[MS0] SnSi7 [#160]: volume of the conventional unit cell (hexagonal axes) = 522.2 Å³, number of formula units Z = 3
[PBEsol+D3] CaSrO4 [I422]: volume of the conventional unit cell = 147.8 Å³, number of atoms in the cell = 12
[r2SCAN meta-GGA] ZnGaSnSb3 [Imm2]: volume of the conventional unit cell (12 atoms) = 368.5 Å³
[r2SCAN meta-GGA] TiPd4Ni3Ge4 [P-42m]: volume of the conventional unit cell (12 atoms) = 171.1 Å³, volume per atom = 14.26 Å³
[MACE-MPA-0+D3(BJ) (machine-learned potential)] ZrO2 [#152]: volume of the conventional unit cell (Z = 3) = 229.8 Å³
[DFT (PBEsol)] SrFeSnBi [#139]: volume of the conventional unit cell = 421.8 Å³, number of formula units Z = 4
[DFT (PBEsol)] W2NbGe2 [#127]: volume of the conventional unit cell = 156.4 Å³, number of formula units Z = 2
[r2SCAN+D3(BJ)] AlB7P8 [Pmm2]: volume of the conventional unit cell = 270.7 Å³, number of formula units Z = 1
[WC] Co2WGe2 [#69]: volume of the conventional unit cell = 268.7 Å³, number of formula units Z = 4
[r2SCAN+rVV10] Hg5GaP2O [#2]: volume of the conventional unit cell (72 atoms) = 1679 Å³
[r2SCAN meta-GGA] BaZnPuO5 [#15]: volume of the conventional unit cell = 516.8 Å³, number of formula units Z = 4
[r2SCAN meta-GGA] In6Al2Sb3As5 [#160]: volume of the conventional unit cell (hexagonal axes) = 1417 Å³, number of formula units Z = 3, volume per atom = 29.51 Å³